crystal; space group; functional; remark; result
Nb3Os2Ir3; P42/n; r2SCAN meta-GGA; -; "unit-cell volume 492.2 Å³; number of atoms in the cell 32"
BaEuIrZn6; P3m1; PET-OMat-S (machine-learned potential); doubtful: it relaxed to a cell whose proportions differ from the given one's by over 8%; "unit cell volume (Z = 1) 189.7 Å³; volume per atom 21.07 Å³"
Sc5Rh4Al; P4/mmm; r2SCAN meta-GGA; -; "unit cell volume 171.0 Å³; number of atoms in the cell 10"
silver iodide (AgI); P-6m2; r²SCAN+D4; -; "unit cell volume 222.2 Å³; number of formula units Z 3"